cesium bismuth hafnium oxide CsBiHf2O6 [R3m, no. 160] / r2SCAN+rVV10 / total magnetic moment: 0.00 μB per formula unit
KNa2CaPd6B2 [P6/mmm, no. 191] / r2SCAN / total magnetic moment: 0.00 μB per formula unit
gallium chromium oxide Ga4Cr2O9 [P-3c1, no. 165] / r2SCAN+U / total magnetic moment: 0.00 μB per formula unit
manganese platinum arsenide Mn5PtAs2 [Amm2, no. 38] / r2SCAN+rVV10 (remark: the magnetic order is undecided) / total magnetic moment: 0.00 μB per formula unit
barium samarium germanide BaSmGe2 [Cmcm, no. 63] / r2SCAN (remark: another spin order may be lower) / total magnetic moment: 6.18 μB per formula unit
titanium hafnium niobium oxide TiHf2NbO8 [Pmmm, no. 47] / revPBE (remark: another spin order may be lower) / total magnetic moment: 0.56 μB per formula unit
intermetallic ThFe4Al8 [I4/mmm, no. 139] / r2SCAN / total magnetic moment: 0.00 μB per formula unit
Ca2SnTeO7 [Imma] / HSE06 / total magnetic moment: 0.00 μB per formula unit
grumiplucite (Bi2HgS4) [C2/m, no. 12] / r2SCAN+rVV10 / total magnetic moment: 0.00 μB per formula unit
titanium niobium arsenide TiNbAs2 [P21/m, no. 11] / r2SCAN (remark: the magnetic order is undecided) / total magnetic moment: 0.00 μB per formula unit
intermetallic Sc3Mn2IrSn3 [Amm2, no. 38] / r2SCAN (remark: another spin order may be lower) / total magnetic moment: 7.55 μB per formula unit
intermetallic NbVNi [Amm2, no. 38] / r2SCAN / total magnetic moment: 0.00 μB per formula unit